Calculated properties

RbNb3O8 [#59]
functional: r2SCAN
energy above hull: 0.0 meV/atom
cohesive energy: 6.41 eV/atom
density: 4.20 g/cm³

Cm(CN2)Cl [P21/m]
functional: r2SCAN
energy above hull: 0.0 meV/atom
cohesive energy: 5.76 eV/atom
density: 7.13 g/cm³
net moment: 0.00 μB per formula unit
formation energy with spin-orbit coupling: -1.293 eV/atom

CdSbO2I [P21/m]
functional: r2SCAN
energy above hull: 15 meV/atom
cohesive energy: 3.28 eV/atom
density: 6.20 g/cm³
formation energy with spin-orbit coupling: -1.159 eV/atom

C6H4BrNO2Pb [C2/c]
functional: r2SCAN+rVV10
energy above hull: 196 meV/atom
cohesive energy: 5.10 eV/atom
density: 3.55 g/cm³
formation energy with spin-orbit coupling: -0.371 eV/atom

LaReCdH6 [#216]
functional: r2SCAN
energy above hull: 0.0 meV/atom
cohesive energy: 3.29 eV/atom
density: 7.70 g/cm³
formation energy with spin-orbit coupling: -0.328 eV/atom

FeSi-type OsSi
functional: r2SCAN
energy above hull: 0.0 meV/atom
cohesive energy: 6.77 eV/atom
density: 13.46 g/cm³
formation energy with spin-orbit coupling: -0.336 eV/atom
experiment: density = 13.704 g/cm³ (X-ray), formation enthalpy = -65.2 kJ/mol (298 K)

K2ScHCl6 [#12]
functional: r2SCAN+rVV10
energy above hull: 34 meV/atom
cohesive energy: 3.68 eV/atom
density: 2.26 g/cm³

CaTi2O(PO4)2 [#62]
functional: r2SCAN+U
energy above hull: 0.0 meV/atom
density: 3.28 g/cm³

orthorhombic perovskite NdRhO3
functional: r2SCAN
remark: 4f levels left out
energy above hull: 0.0 meV/atom
density: 8.05 g/cm³

KAuI6 [P-1]
functional: r2SCAN+rVV10
energy above hull: 10 meV/atom
cohesive energy: 2.13 eV/atom
density: 5.10 g/cm³
formation energy with spin-orbit coupling: -0.444 eV/atom

SrCaSn2Br8 [#10]
functional: r2SCAN+rVV10
energy above hull: 51 meV/atom
cohesive energy: 3.46 eV/atom
density: 4.02 g/cm³
formation energy with spin-orbit coupling: -1.537 eV/atom

CaAg2PuCl8 [#10]
functional: r2SCAN+rVV10
energy above hull: 32 meV/atom
cohesive energy: 3.69 eV/atom
density: 4.13 g/cm³
formation energy with spin-orbit coupling: -1.789 eV/atom

LaZr2F11 [#72]
functional: r2SCAN
energy above hull: 11 meV/atom
cohesive energy: 5.95 eV/atom
density: 3.99 g/cm³

MnFe2I6Br2 [#147]
functional: r2SCAN+U+rVV10
energy above hull: 137 meV/atom
density: 4.20 g/cm³
formation energy with spin-orbit coupling: -0.432 eV/atom

NiSeO4 [#63]
functional: r2SCAN+U
energy above hull: 0.0 meV/atom
density: 4.77 g/cm³
experiment: density = 4.808 g/cm³ (NiSO4 type, 298 K, X-ray density, X-ray powder diffraction)

Rb3Ho2YS6 [#12]
functional: r2SCAN+rVV10
remark: 4f levels left out
energy above hull: 0.0 meV/atom
density: 4.50 g/cm³

Rb2AuAs [#63]
functional: r2SCAN+rVV10
energy above hull: 0.0 meV/atom
cohesive energy: 2.72 eV/atom
density: 5.78 g/cm³
formation energy with spin-orbit coupling: -0.580 eV/atom

CuNi2AsO6 [#146]
functional: r2SCAN+U
energy above hull: 72 meV/atom
density: 6.11 g/cm³

KLiInCl5 [#15]
functional: r2SCAN+rVV10
energy above hull: 24 meV/atom
cohesive energy: 3.30 eV/atom
density: 2.69 g/cm³

Na3Tb2ScTe6 [#12]
functional: r2SCAN+rVV10
remark: 4f levels left out
energy above hull: 6 meV/atom
density: 5.47 g/cm³
formation energy with spin-orbit coupling: -1.500 eV/atom

full-Heusler Ru2TiGe
functional: r2SCAN
energy above hull: 0.0 meV/atom
cohesive energy: 6.05 eV/atom
density: 9.73 g/cm³

K2NaPu3O12 [#166]
functional: r2SCAN+U
energy above hull: 104 meV/atom
density: 5.83 g/cm³

LiMnIn2Cl5 [Cmc21]
functional: r2SCAN+U+rVV10
energy above hull: 36 meV/atom
density: 3.45 g/cm³

SbOF [#14]
functional: r2SCAN+rVV10
energy above hull: 25 meV/atom
cohesive energy: 4.10 eV/atom
density: 5.71 g/cm³
formation energy with spin-orbit coupling: -1.905 eV/atom